First-principles data

r²SCAN gives Rb$_{2}$TlI$_{3}$ (Immm) ((001) in-plane biaxial strain of -1.5%) a lowest optical phonon frequency at Γ (imaginary shown as negative) of 27.95 cm^-1.